compound & symmetry & case & functional & remark & top optical phonon [cm-1] \\
\hline
Ti3Ir2Pt & P4/mmm & biaxial ε∥ = +2.4%, (001) plane & PBEsol & without LO-TO splitting & 302 \\
SrCoSbO5 & C2/c & - & r²SCAN+U & without LO-TO splitting & 808 \\
SnPb2SiO8 & Cmmm & - & PET-OMAD-S (machine-learned potential) & without LO-TO splitting & 712 \\
Cr3Si-type V3Pt & - & - & HSE06 & without LO-TO splitting & 278 \\